Simulation summary

L12 Ni<sub>3</sub>Ge / DFT (PBE) / conventional cell volume (4 atoms): 45.83 Å³
ZnIn2GeN4 (I-42m) / PET-OMAD-S+D3(BJ) (machine-learned potential) / conventional cell volume: 209.4 Å³ / number of formula units Z: 2
Cs<sub>2</sub>IrBr<sub>5</sub> (#123) / DFT (r2SCAN) / conventional cell volume (8 atoms): 303.2 Å³ / volume per atom: 37.91 Å³
BaSiSe<sub>3</sub> (#12) / r2SCAN+rVV10 / conventional cell volume: 601.6 Å³ / number of atoms in the cell: 20 / volume per atom: 30.08 Å³
B2 CoAl / DFT (PBE) / conventional cell volume (2 atoms): 23.17 Å³
TlCuO (#119) / DFT (r2SCAN) / conventional cell volume: 455.8 Å³ / number of atoms in the cell: 24
NH<sub>4</sub>FeF<sub>3</sub> (#115) / r2SCAN+rVV10 / conventional cell volume (Z = 1): 70.83 Å³
YAg (#63) / r2SCAN+SOC / conventional cell volume (8 atoms): 197.0 Å³ / volume per atom: 24.62 Å³
Al<sub>4</sub>SnSb<sub>2</sub>Se (#121) / DFT (r2SCAN) / conventional cell volume (Z = 2): 451.3 Å³ / volume per atom: 28.20 Å³
La<sub>2</sub>Y<sub>2</sub>Sc<sub>3</sub>AlO<sub>12</sub> (#81) / MACE-MPA-0+D3(BJ) (machine-learned potential) / conventional cell volume (Z = 1): 243.9 Å³
tellurobismuthite (Bi<sub>2</sub>Te<sub>3</sub>) / GFN1-xTB (tight binding) / conventional cell volume (hexagonal axes, 15 atoms): 454.4 Å³ / volume per atom: 30.29 Å³
YTiGe (#129) / DFT (r2SCAN) / conventional cell volume (6 atoms): 126.4 Å³
Nb<sub>6</sub>CuAsP (#174) / MS-PBEl / conventional cell volume: 147.2 Å³ / number of atoms in the cell: 9 / volume per atom: 16.36 Å³
TiSe (#187) / BEEF-vdW / conventional cell volume: 34.77 Å³ / number of formula units Z: 1
MgCdZnS3 (Imm2) / DFT (r2SCAN) / conventional cell volume: 269.3 Å³ / number of atoms in the cell: 12 / volume per atom: 22.44 Å³
YGe<sub>2</sub>TaO<sub>6</sub> (#225) / MACE-MPA-0 (machine-learned potential) / conventional cell volume (Z = 4): 582.0 Å³ / volume per atom: 14.55 Å³